First-principles data

r2SCAN meta-GGA run on Pd6SnSb2 (P-62m) finished: N(EF) = 0.32 per eV per atom
r2SCAN+U run on MgTi3O4 (Cm, No. 8) finished: crystal density = 4.48 g/cm3, E_hull (compound itself excluded from the hull) = 62 meV/atom, density of states at the Fermi energy = 0.06 per eV per atom
r2SCAN meta-GGA run on YCu4P2 (P42/mnm) finished: Y 4d PDOS per atom integrated over occupied states = 2.4, normalized first moment of the occupied Y 4d projected density of states about EF = -3.63 eV, Cu 3d PDOS per atom integrated over occupied states = 9.7, normalized first moment of the occupied Cu 3d projected density of states about EF = -3.70 eV, P 3p PDOS per atom integrated over occupied states = 4.1, normalized first moment of the occupied P 3p projected density of states about EF = -4.65 eV
r2SCAN shifted to the HSE06 gap run on Ca2GaAlO5 (Ima2, No. 46) finished: RI at 589 nm (along a) = 1.86, refractive index nb at 589 nm = 1.81, RI at 589 nm (along c) = 1.81
TM run on Li2MgCl4 (Cmmm, No. 65) finished: conduction-band effective mass = 0.40 m₀
HSE06 + SOC run on K2NaAlP2 (Ibam, No. 72), holes finished: absolute Seebeck coefficient S(T = 600 K) at doping level N = 1e+18 cm⁻³ = 702 μV K⁻¹, absolute Seebeck coefficient S(T = 600 K) at doping level N = 1e+19 cm⁻³ = 504 μV K⁻¹, absolute Seebeck coefficient S(T = 600 K) at doping level N = 1e+20 cm⁻³ = 306 μV K⁻¹, absolute Seebeck coefficient S(T = 600 K) at doping level N = 1e+21 cm⁻³ = 124 μV K⁻¹
r2SCAN+U run on InMoO4 (P21/c, No. 14) finished: stiffness matrix element C44 = 82.5 GPa, stiffness matrix element C55 = 50.9 GPa, stiffness matrix element C66 = 74.6 GPa, stiffness matrix element C15 = -0.5 GPa, stiffness matrix element C25 = 19.0 GPa, stiffness matrix element C35 = -14.4 GPa
r2SCAN meta-GGA run on Hf2CO (R-3m) finished: compression modulus = 221 GPa